First-principles data

Mg3Cd (Pm-3m) by DFT-PBEsol => unit-cell volume 85.37 Å³, number of atoms in the cell 4
hcp Co (P63/mmc) by DFT-PBE => unit-cell volume (2 atoms) 21.70 Å³